First-principles data

Within r²SCAN, Sc₂PtCuAl₄ (Amm2, no. 38) is found to have a bare conduction-electron plasma energy E_p of 3.30 eV, a lowest bare plasma energy over all polarisations of 2.11 eV, a lowest plasmon energy of 15.71 eV, a plasmonic quality factor −ε_1/ε_2 at 633 nm of 0.12, an opaque-surface solar absorptance α_sol of 44 % and a visible light transmission (VLT) through a 10 nm film of 23 %.

Within r²SCAN, HfZr₂Pd₅ (Pbam, no. 55) is found to have a bare conduction-electron plasma energy E_p of 3.09 eV, a lowest bare plasma energy over all polarisations of 2.80 eV, a lowest plasmon energy of 11.49 eV, a plasmonic quality factor −ε_1/ε_2 at 633 nm of 0.01, an opaque-surface solar absorptance α_sol of 45 % and a visible light transmission (VLT) through a 10 nm film of 31 %.

LaPdIn6 (P4/mmm) was studied in r²SCAN, where its bare conduction-electron plasma energy E_p equals 4.47 eV, its lowest bare plasma energy over all polarisations equals 3.46 eV, its lowest plasmon energy equals 11.73 eV, its plasmonic quality factor −ε_1/ε_2 at 633 nm equals 0.09, its opaque-surface solar absorptance α_sol equals 35 % and its visible light transmission (VLT) through a 10 nm film equals 15 %.

Y4Ir3 (R-3m) was studied in r²SCAN, where its bare conduction-electron plasma energy E_p equals 3.70 eV, its lowest bare plasma energy over all polarisations equals 3.55 eV, its lowest plasmon energy equals 11.11 eV, its plasmonic quality factor −ε_1/ε_2 at 633 nm equals 0.25, its opaque-surface solar absorptance α_sol equals 45 % and its visible light transmission (VLT) through a 10 nm film equals 30 %.

Ca₂LaCu₉ (R3̄m, no. 166) was studied in r²SCAN, where its bare conduction-electron plasma energy E_p equals 3.75 eV, its lowest bare plasma energy over all polarisations equals 3.60 eV, its lowest plasmon energy equals 9.36 eV, its plasmonic quality factor −ε_1/ε_2 at 633 nm equals 0.79, its opaque-surface solar absorptance α_sol equals 31 % and its visible light transmission (VLT) through a 10 nm film equals 37 %.

Ca2Pt3CuAs4 (P-4m2) was studied in r²SCAN, where its bare conduction-electron plasma energy E_p equals 4.20 eV, its lowest bare plasma energy over all polarisations equals 3.29 eV, its lowest plasmon energy equals 15.97 eV, its plasmonic quality factor −ε_1/ε_2 at 633 nm equals 0.57, its opaque-surface solar absorptance α_sol equals 43 % and its visible light transmission (VLT) through a 10 nm film equals 48 %.

Ca2MgPt4Ga3 (P-4m2) was studied in r²SCAN, where its bare conduction-electron plasma energy E_p equals 4.10 eV, its lowest bare plasma energy over all polarisations equals 3.87 eV, its lowest plasmon energy equals 12.63 eV, its plasmonic quality factor −ε_1/ε_2 at 633 nm equals 0.62, its opaque-surface solar absorptance α_sol equals 35 % and its visible light transmission (VLT) through a 10 nm film equals 32 %.

Ta₁₄WRu (Cmmm, no. 65) was studied in r²SCAN, where its bare conduction-electron plasma energy E_p equals 5.76 eV, its lowest bare plasma energy over all polarisations equals 4.28 eV, its lowest plasmon energy equals 22.48 eV, its plasmonic quality factor −ε_1/ε_2 at 633 nm equals 0.16, its opaque-surface solar absorptance α_sol equals 35 % and its visible light transmission (VLT) through a 10 nm film equals 25 %.